First-principles data

- delafossite CoPdO$_{2}$ (space group R$\bar{3}$m), 600 K: r2SCAN+U (remark: metallic, and in good metals electrons carry most of the heat; by r2SCAN, their part is 140 W/(m K) at 300 K; the lattice part leaves out scattering by electrons, so may be too high) lattice thermal conductivity along the a axis 50 W/mK, LTC along the b-axis 50 W/mK, lattice thermal conductivity along the c axis 49 W/mK
- Cd$_{2}$SnGeP$_{4}$ (space group Fmm2): DFT (PBEsol) relative energy vs. I$\bar{4}$ ordering 38.84 meV per atom
- bixbyite Y$_{2}$O$_{3}$, diffusion of interstitial N, triply negative: RPA+ on HSE06's orbitals (remark: In r2SCAN a form with the displaced host atom further from the guest, or the host further rearranged, lies up to 0.3 eV below the lowest compact form; this method missed its lab check) energy barrier for migration in three dimensions 2.15 eV
- KNaCa$_{2}$Cl$_{6}$ (space group R3): HSE06 hybrid DFT calculated band gap 6.88 eV
- I41/amd Sn(110) on P3121 Te(10-10): r2SCAN+rVV10 with HSE06 band edges (remark: this method failed a lab check: a barrier's change between two metals on one substrate) Schottky barrier to the conduction band 0.31 eV, Schottky barrier to the valence band 0.10 eV
- Ba2UZnO6 (space group Fm-3m), +1.5% biaxial strain in the (001) plane: DFT (PBEsol) V/N 14.7 A^3/atom
- AlTa$_{3}$O$_{9}$ (space group P$\bar{6}$c2): an optimally tuned hybrid (PBE-based, with a spin-orbit correction) calculated difference between the minimum direct gap and the fundamental gap with the optimally tuned hybrid functional 0.19 eV
- La$_{4}$NiSn (space group P2$_{1}$/m): r2SCAN meta-GGA magnetization M 0.00 μ_B/atom